- orthorhombic ordered MgSe0.125Te0.875 (space group Pmm2, orthorhombic): DFT-HSE06 calculated direct gap Eg,dir 3.047 eV, hole effective mass mh* harmonically averaged over directions 0.448 m0
- Y2AlInI8 (space group P-1): optB86b-vdW calculated direct gap Eg,dir 0.790 eV
- tetragonal ZnCd2CaTe4 (space group I-4, tetragonal): DFT (LDA) calculated direct gap Eg,dir 1.246 eV
- orthorhombic InLaOSe2 (space group Aem2, orthorhombic): DFT-r2SCAN calculated direct gap Eg,dir 1.316 eV
- rhombohedral AuBa2O2F (space group R-3m, rhombohedral): DFT-PBEsol calculated direct gap Eg,dir 2.233 eV
- K2NiF4-type SnBa2O4: GLLB-SC calculated direct gap Eg,dir 5.571 eV
- LiZn2GaO4 (space group I-42m): PBEsol+SOC calculated direct gap Eg,dir 1.757 eV
- tetragonal LaBaTe2F (space group P4/nmm, tetragonal): DFT-HSE06 calculated direct gap Eg,dir 0.450 eV
- Li2PbGeS4 (space group I-42m): PBEsol+SOC calculated direct gap Eg,dir 1.566 eV
- hexagonal ordered Si0.5Sn0.5 (space group P63mc, hexagonal): DSH calculated direct gap Eg,dir 0.913 eV
- monoclinic Na2HOCl (space group P21/m, monoclinic): B1WC calculated direct gap Eg,dir 5.439 eV
- monoclinic C2H12Ga2N2 (space group P21/c, monoclinic): HSE06+D3 calculated direct gap Eg,dir 6.118 eV